Cd2Zn2Se2TeS in P31m, #157 was studied in DFT-PBEsol, where its volume of the conventional unit cell equals 612.9 Å³, its number of formula units Z equals 3 and its volume per atom equals 25.54 Å³.

K4Ta3NbO12 in Im-3m, #229 was studied in SevenNet-0 (machine-learned potential), where its unit cell volume equals 526.3 Å³ and its number of formula units Z equals 2.

Within DFT-PBEsol, HfIr6InB in F-43m, #216 is found to have a cell volume (Z = 4) of 516.6 Å³.

Within DFT (r2SCAN), Ag2AsGaO4 in P-3m1, #164 is found to have a volume of the conventional unit cell of 104.2 Å³ and a number of formula units Z of 1.

Within DFT-PBE, CoCu in C2/m, #12 is found to have a unit-cell volume of 91.68 Å³ and a number of atoms in the cell of 8.

Within DFT-PBE, WFe22B6 in F-43m, #216 is found to have a cell volume (116 atoms) of 1187 Å³.

Cs2CaI2Cl2 in I4/mmm, #139 was studied in vdW-DF3-opt2, where its volume of the conventional unit cell equals 626.4 Å³ and its number of formula units Z equals 2.

K2Na3Cl5 in I4/mmm was studied in DFT (r2SCAN), where its volume of the unit cell equals 521.9 Å³ and its number of formula units Z equals 2.

AlTi in C2/m, #12 was studied in DFT-PBEsol, where its unit cell volume equals 351.8 Å³ and its number of atoms in the cell equals 20.

Within DFT-PBE, Sr2HfTiO6 in Amm2 is found to have a unit cell volume of 266.6 Å³ and a number of atoms in the cell of 20.

Within DFT-PBEsol, SnSiO4 in I41/amd, #141 is found to have a unit cell volume of 256.9 Å³ and a number of formula units Z of 4.

barium pyrovanadate in C2/m, #12 was studied in vdW-DF-C09, where its conventional cell volume equals 378.1 Å³ and its number of formula units Z equals 2.

Ba(BrO3)2 in Fdd2 was studied in hybrid DFT (HSE06), where its unit cell volume equals 1331 Å³ and its number of atoms in the cell equals 72.

MnMoN2 in P63/mmc, #194 was studied in DFT (r2SCAN), where its cell volume equals 79.84 Å³ and its number of atoms in the cell equals 8.

Ba3N in P63/mcm, #193 was studied in r²SCAN+rVV10, where its unit cell volume equals 357.4 Å³ and its number of formula units Z equals 2.

ordered Ge0.0625Si0.9375 in P1, #1 was studied in hybrid DFT (HSE06), where its unit cell volume (32 atoms) equals 648.6 Å³.